Calculations on tetragonal TbBiO2Cl2 (#99) with r2SCAN+rVV10 yield a unit-cell volume of 104.9 Å³ and a number of formula units Z of 1.

Calculations on rhombohedral La2PbTiO6 (#148) with MACE-MPA-0+D3(BJ) (machine-learned potential) yield a unit-cell volume (hexagonal axes) of 447.2 Å³, a number of formula units Z of 3 and a volume per atom of 14.91 Å³.

Calculations on LaFeGe (I41md) with PET-OMat-S (machine-learned potential) (remark: not the ground state) yield a unit-cell volume (12 atoms) of 264.4 Å³.

Calculations on tetragonal Pb4Sb2O (#139) with DFT-PBEsol yield a unit-cell volume (Z = 2) of 385.9 Å³.

Calculations on Pt2ZnGa2 (P-3m1) with TM yield a unit-cell volume (Z = 1) of 79.83 Å³.

With DFT-PBE, we obtain for 15R-SiC (R3m) a unit-cell volume (hexagonal axes) of 314.2 Å³ and a number of formula units Z of 15.

Calculations on CsCl-type CaTl with DFT (r2SCAN) yield a unit-cell volume of 57.41 Å³ and a number of atoms in the cell of 2.

Calculations on hexagonal ordered Rb0.5Na0.5DyO2 (#194) with DFT (r2SCAN) yield a unit-cell volume (16 atoms) of 245.6 Å³.

Calculations on defect chalcopyrite zinc indium telluride with r2SCAN+rVV10 yield a unit-cell volume (Z = 2) of 467.7 Å³.

With r2SCAN+rVV10, we obtain for monoclinic SnS (tin monosulfide) (#11) a unit-cell volume of 95.74 Å³, a number of atoms in the cell of 4 and a volume per atom of 23.93 Å³.

Calculations on Ti2ZnGe (P4/mmm) with DFT (r2SCAN) yield a unit-cell volume of 60.76 Å³ and a number of formula units Z of 1.

Calculations on orthorhombic YCuSe2 (#62) with PET-OMat-S (machine-learned potential) yield a unit-cell volume (Z = 4) of 377.8 Å³.

With DFT (r2SCAN), we obtain for BiTiWO6 (F-43m) a unit-cell volume of 463.3 Å³ and a number of atoms in the cell of 36.

Calculations on monoclinic CdScS2Cl (#10) with DFT (LDA) yield a unit-cell volume (5 atoms) of 106.1 Å³ and a volume per atom of 21.22 Å³.

With hybrid DFT (HSE06), we obtain for monoclinic Hg2MgZn3S4Se2 (#6) a unit-cell volume of 280.6 Å³, a number of atoms in the cell of 12 and a volume per atom of 23.38 Å³.

With DFT (r2SCAN), we obtain for karrooite (magnesium dititanate) (#63) a unit-cell volume of 363.1 Å³ and a number of formula units Z of 4.